{"compound": "CaInSe2", "space_group": "P4/mmm", "method": "LDA", "lowest optical phonon frequency at Γ (imaginary shown as negative) [cm-1]": 53.65}
{"compound": "trigonal AgSe2Zr", "space_group": "P-3m1, no. 164", "method": "PBEsol", "lowest optical phonon frequency at Γ (imaginary shown as negative) [cm-1]": 66.27}
{"compound": "tetragonal Al5CuY", "space_group": "P4/mmm, no. 123", "method": "PBEsol", "lowest optical phonon frequency at Γ (imaginary shown as negative) [cm-1]": 139.2, "phonon-limited in-plane resistivity ρ_ab at 300 K [μΩ-cm]": 11.37, "c-axis ρ_e-ph at 300 K [μΩ-cm]": 20.03, "total EPC strength λ": 0.321, "electron mean free path at 300 K [nm]": 11.75}
{"compound": "orthorhombic Se5SnZn4", "space_group": "Imm2, no. 44", "system": "(001) plane strained biaxially by +0.5%", "method": "r²SCAN", "lowest optical phonon frequency at Γ (imaginary shown as negative) [cm-1]": 24.23, "ε_∞ (isotropic average)": 7.407, "orientationally averaged refractive index in the long-wavelength limit": 2.722}
{"compound": "cubic Co4MgY", "space_group": "F-43m, no. 216", "method": "HSE06", "lowest optical phonon frequency at Γ (imaginary shown as negative) [cm-1]": 131.0}
{"compound": "trigonal Bi2CoO6", "space_group": "P-31m, no. 162", "system": "+2.4% uniaxial deformation along [0001]", "method": "SevenNet-l3i5 (machine-learned potential)", "lowest optical phonon frequency at Γ (imaginary shown as negative) [cm-1]": 42.21}
{"compound": "orthorhombic CaCuIn2", "space_group": "Cmcm, no. 63", "system": "at 1 gigapascals", "method": "PBEsol", "lowest optical phonon frequency at Γ (imaginary shown as negative) [cm-1]": 70.38}
{"compound": "trigonal ordered Ga2.5Al0.5N2As", "space_group": "P3m1, no. 156", "method": "r²SCAN", "lowest optical phonon frequency at Γ (imaginary shown as negative) [cm-1]": 43.60}
{"compound": "rhombohedral Cl6InTi", "space_group": "R-3, no. 148", "method": "r²SCAN", "lowest optical phonon frequency at Γ (imaginary shown as negative) [cm-1]": 85.81}
{"compound": "AgTlGeSe4", "space_group": "I-4", "method": "PET-OMat-S (machine-learned potential)", "lowest optical phonon frequency at Γ (imaginary shown as negative) [cm-1]": 42.97}
{"compound": "monoclinic ordered Ba2Si0.5Ge0.5S2Se2", "space_group": "Pm, no. 6", "method": "PBEsol", "lowest optical phonon frequency at Γ (imaginary shown as negative) [cm-1]": 47.69, "ε_∞ (isotropic average)": 5.641, "orientationally averaged refractive index in the long-wavelength limit": 2.375}
{"compound": "tetragonal ordered AgIn0.5Ga0.5Te2", "space_group": "I-42m, no. 121", "method": "PET-OMat-S (machine-learned potential)", "lowest optical phonon frequency at Γ (imaginary shown as negative) [cm-1]": 33.89}